[r2SCAN] Sc2O2Se in P63/mmc: bulk over shear modulus = 1.93, longitudinal sound speed = 7.08 km/s, transverse sound speed = 3.92 km/s, mean sound speed = 4.37 km/s, Debye temperature = 536 K, minimum lattice thermal conductivity = 1.4 W/(m K)
[HSE06] Ba2CuPd3Zn4 in C222: density of states within about 0.2 eV of the Fermi level = 0.371 states/eV per atom
[r2SCAN] La4CuAg in P4/mmm: states at the Fermi level per eV per atom of its element (La 5d) = 1.08, states at the Fermi level per eV per atom of its element (La 4f) = 0.11, states at the Fermi level per eV per atom of its element (Cu 3d) = 0.14, states at the Fermi level per eV per atom of its element (Ag 4d) = 0.072
[r2SCAN] PbCaSr in Pnma: electron Frohlich coupling = 0.505, electron polaron binding = 7.2 meV, hole Frohlich coupling = 0.584, hole polaron binding = 8.3 meV, mean longitudinal polar phonon = 14 meV
[r2SCAN] ScBeLa3S7 in P63, at 300 K: lattice thermal conductivity within one 100 nm grain (a) = 1.2 W/(m K), lattice thermal conductivity within one 100 nm grain (b) = 1.2 W/(m K), lattice thermal conductivity within one 100 nm grain (c) = 2.3 W/(m K)
[HSE06] ZnxCd1−xTe (x = 0.75) in P63mc, random alloy: calculated band gap = 2.10 eV
[r2SCAN] NaN4H12B in Cc: mean Bader charge (Na) = 0.88 e, mean Bader charge (B) = 1.80 e, mean Bader charge (N) = -0.78 e, mean Bader charge (H) = 0.04 e
[r2SCAN] USc3K4S8 in R-3m: magnetisation = 0.091 T, spin polarisation at Fermi level = 91 %
[r2SCAN] Cu6PbWS8 in F-43m: calculated band gap = 0.00 eV
[r2SCAN] diamond-cubic germanium, substitutional phosphorus atom complexed with interstitial hydrogen: binding energy (positive if they attract) (P_Ge(+1) + H_i(-1) → P_Ge–H_i(0)) = 0.80 eV
[HSE06] SnTiInCl6 in C2: sizes of the largest moments within atomic spheres (Ti) = 0.82 μB
[r2SCAN+U] IrMnZnO6 in P-31c: field gradient Vzz (Zn) = 0.43 ×10²¹ V/m², field gradient's asymmetry (Zn) = 0.90, quadrupole coupling size (Zn) = 1.28 MHz, highest NQR line (Zn) = 0.345 MHz, field gradient Vzz (Mn) = 1.11 ×10²¹ V/m²
[r2SCAN+SOC] ZnBa2Si2O7 in C2/c, electrons: Seebeck coefficient at 300 K (doping 1e+18 per cm³) = -385 μV/K, Seebeck coefficient at 300 K (doping 1e+19 per cm³) = -196 μV/K, Seebeck coefficient at 300 K (doping 1e+20 per cm³) = -60 μV/K
[SevenNet-0 (machine-learned potential)] BiCu2LaO2Te2 in Cmm2, Cmm2 order: highest zone-centre vibration of the computed cell = 405.5 cm⁻¹, energy relative to the P4mm order = -2.810 meV/atom
[HSE06] glassy lanthanum-oxygen (40 at.% La and 60 at.% O), titanium-on-lanthanum substitution, mean over sites (remark: this method failed its lab check; a learned potential made the glass): transition level above valence band (+1/0) = 3.61 eV, transition level below conduction band (+1/0) = 1.15 eV, transition level above valence band (0/-1) = 4.15 eV, transition level below conduction band (0/-1) = 0.61 eV
[r2SCAN+rVV10] demicheleite-(I) (bismuth thioiodide) in Pnma, at 600 K: frequency below which heat is carried in 100 nm grains (50%) = 35 cm-1, frequency below which heat is carried in 100 nm grains (90%) = 102 cm-1